{"compound": "Ba2PdPtO6", "space_group": "P-3m1", "method": "r²SCAN", "remark": "elastically unstable", "elastic constant (C11) [GPa]": 144, "elastic constant (C12) [GPa]": 54.9, "elastic constant (C13) [GPa]": 37.0, "elastic constant (C33) [GPa]": 223, "elastic constant (C44) [GPa]": -15.3, "elastic constant (C14) [GPa]": 1.3}
{"compound": "La2MnZrS6", "space_group": "P21/c", "method": "r²SCAN", "elastic constant (C44) [GPa]": 48.3, "elastic constant (C55) [GPa]": 30.1, "elastic constant (C66) [GPa]": 34.0, "elastic constant (C15) [GPa]": 1.6, "elastic constant (C25) [GPa]": 2.3, "elastic constant (C35) [GPa]": 0.6}
{"compound": "TaMo7", "space_group": "P4/mmm", "method": "r²SCAN", "elastic constant (C11) [GPa]": 420, "elastic constant (C12) [GPa]": 218, "elastic constant (C13) [GPa]": 157, "elastic constant (C33) [GPa]": 477, "elastic constant (C44) [GPa]": 101, "elastic constant (C66) [GPa]": 160}
{"compound": "BaZr3N4", "space_group": "P63/mmc", "method": "r²SCAN", "elastic constant (C11) [GPa]": 380, "elastic constant (C12) [GPa]": 105, "elastic constant (C13) [GPa]": 99.0, "elastic constant (C33) [GPa]": 348, "elastic constant (C44) [GPa]": 109}
{"compound": "BaIrO4", "space_group": "P-1", "method": "r²SCAN", "elastic constant (C44) [GPa]": 29.1, "elastic constant (C55) [GPa]": 18.1, "elastic constant (C66) [GPa]": 28.2, "elastic constant (C14) [GPa]": 2.8, "elastic constant (C15) [GPa]": -2.4, "elastic constant (C16) [GPa]": 2.0}
{"compound": "Ca2Pt2Bi", "space_group": "C2/c", "method": "r²SCAN", "elastic constant (C11) [GPa]": 116, "elastic constant (C12) [GPa]": 57.7, "elastic constant (C13) [GPa]": 57.9, "elastic constant (C22) [GPa]": 103, "elastic constant (C23) [GPa]": 59.3, "elastic constant (C33) [GPa]": 108}
{"compound": "WNiP2", "space_group": "P63/mmc", "method": "r²SCAN", "elastic constant (C11) [GPa]": 335, "elastic constant (C12) [GPa]": 131, "elastic constant (C13) [GPa]": 136, "elastic constant (C33) [GPa]": 375, "elastic constant (C44) [GPa]": 151}
{"compound": "BaCoAgP", "space_group": "P4/nmm", "method": "r²SCAN", "elastic constant (C11) [GPa]": 120, "elastic constant (C12) [GPa]": 32.0, "elastic constant (C13) [GPa]": 32.8, "elastic constant (C33) [GPa]": 84.8, "elastic constant (C44) [GPa]": 10.5, "elastic constant (C66) [GPa]": 54.5}
{"compound": "AgAu2Zn8", "space_group": "Immm", "method": "r²SCAN", "elastic constant (C44) [GPa]": 57.2, "elastic constant (C55) [GPa]": 53.4, "elastic constant (C66) [GPa]": 32.1}
{"compound": "Cs4Ga2Se5", "space_group": "P-1", "method": "r2SCAN+rVV10", "elastic constant (C24) [GPa]": 0.6, "elastic constant (C25) [GPa]": -5.7, "elastic constant (C26) [GPa]": 3.7, "elastic constant (C34) [GPa]": 5.4, "elastic constant (C35) [GPa]": -2.5, "elastic constant (C36) [GPa]": 3.1}
{"compound": "Ca2NiB10", "space_group": "Pbam", "method": "r²SCAN", "elastic constant (C44) [GPa]": 87.8, "elastic constant (C55) [GPa]": 89.2, "elastic constant (C66) [GPa]": 201}
{"compound": "TbRhGe2", "space_group": "Immm", "method": "r²SCAN", "elastic constant (C44) [GPa]": 60.8, "elastic constant (C55) [GPa]": 37.0, "elastic constant (C66) [GPa]": 57.7}
{"compound": "Y2RuZn2", "space_group": "Immm", "method": "r²SCAN", "remark": "elastically unstable", "elastic constant (C44) [GPa]": -9.8, "elastic constant (C55) [GPa]": 25.2, "elastic constant (C66) [GPa]": 56.1}
{"compound": "CsXeF7", "space_group": "P213", "method": "r²SCAN", "elastic constant (C11) [GPa]": 25.2, "elastic constant (C12) [GPa]": 11.6, "elastic constant (C44) [GPa]": 7.2}
{"compound": "C2H6BaN8O4", "space_group": "C2/c", "method": "r2SCAN+rVV10", "elastic constant (C46) [GPa]": -2.3}
{"compound": "Ag3TaSe2S2", "space_group": "Cmm2", "method": "r2SCAN+rVV10 and r2SCAN", "elastic constant (C44) [GPa]": 6.0, "elastic constant (C55) [GPa]": 5.4, "elastic constant (C66) [GPa]": 20.8}
{"compound": "LaAuIn", "space_group": "P-62m", "method": "r²SCAN", "elastic constant (C11) [GPa]": 117, "elastic constant (C12) [GPa]": 43.3, "elastic constant (C13) [GPa]": 65.7, "elastic constant (C33) [GPa]": 117, "elastic constant (C44) [GPa]": 41.8}
{"compound": "EuAl2Ge", "space_group": "Pnma", "method": "r²SCAN", "elastic constant (C44) [GPa]": 42.0, "elastic constant (C55) [GPa]": 46.1, "elastic constant (C66) [GPa]": 58.7}
{"compound": "Gd3ONTe2", "space_group": "Pnma", "method": "r²SCAN", "elastic constant (C11) [GPa]": 101, "elastic constant (C12) [GPa]": 43.7, "elastic constant (C13) [GPa]": 40.0, "elastic constant (C22) [GPa]": 128, "elastic constant (C23) [GPa]": 34.0, "elastic constant (C33) [GPa]": 108}
{"compound": "LaY2S3", "space_group": "Immm", "method": "r²SCAN", "elastic constant (C44) [GPa]": 22.1, "elastic constant (C55) [GPa]": 98.2, "elastic constant (C66) [GPa]": 26.5}
{"compound": "Y2PdAl6Si4", "space_group": "R-3m", "method": "r²SCAN", "elastic constant (C11) [GPa]": 166, "elastic constant (C12) [GPa]": 61.5, "elastic constant (C13) [GPa]": 50.5, "elastic constant (C33) [GPa]": 156, "elastic constant (C44) [GPa]": 53.1, "elastic constant (C14) [GPa]": 12.3}
{"compound": "LaPdCrO6", "space_group": "P-31c", "method": "r²SCAN", "elastic constant (C11) [GPa]": 256, "elastic constant (C12) [GPa]": 146, "elastic constant (C13) [GPa]": 104, "elastic constant (C33) [GPa]": 174, "elastic constant (C44) [GPa]": 48.2, "elastic constant (C15) [GPa]": 23.1}
{"compound": "CuC5NH5Cl3", "space_group": "P-1", "method": "r2SCAN+rVV10", "elastic constant (C11) [GPa]": 25.4, "elastic constant (C12) [GPa]": 19.5, "elastic constant (C13) [GPa]": 16.9, "elastic constant (C22) [GPa]": 52.4, "elastic constant (C23) [GPa]": 32.2, "elastic constant (C33) [GPa]": 48.7}
{"compound": "MnTiS4", "space_group": "P2/m", "method": "r2SCAN+rVV10", "elastic constant (C44) [GPa]": 12.5, "elastic constant (C55) [GPa]": 11.6, "elastic constant (C66) [GPa]": 56.2, "elastic constant (C15) [GPa]": -4.5, "elastic constant (C25) [GPa]": 4.1, "elastic constant (C35) [GPa]": -0.3}